First-principles data

At the PET-MAD-S 1.6 (machine-learned potential) level, Rb$_2$CaCdAs$_2$ [P$\bar{4}$m2] shows an elastic constant C44 of 11.53 GPa, a Poisson's ratio (Hill average) of 0.246, a longitudinal speed of sound in a polycrystal of 3.349 km/s, a transverse speed of sound in a polycrystal of 1.944 km/s and an elastic Debye temperature of 203.0 K.
According to MACE-MPA-0 (machine-learned potential), Fe2Co5Zn [I4/mmm] has an elastic constant C44 of 123.2 GPa, a Poisson's ratio (Hill average) of 0.316, a longitudinal speed of sound in a polycrystal of 5.889 km/s, a transverse speed of sound in a polycrystal of 3.055 km/s and an elastic Debye temperature of 448.5 K.